First-principles data

Q: What does MS2 give for CeLaTa<sub>2</sub>S<sub>2</sub> (P4mm, No. 99)?
A: The cell volume V (6 atoms) is 141.3 Å³.

Task: estimate the HSE06 result for Hf<sub>2</sub>RuAl<sub>3</sub> (P6<sub>3</sub>/mmc, No. 194).
Answer: cell volume V 200.4 Å³ and number of formula units Z 2

Q: What does SOGGA give for Ba5Cd (C2/m)?
A: The unit cell volume (Z = 2) is 597.8 Å³.

Task: estimate the MACE-MPA-0 (machine-learned potential) result for K<sub>2</sub>Na<sub>2</sub>OICl (I4mm, No. 107).
Answer: cell volume (Z = 2) 411.6 Å³ and volume per atom 29.40 Å³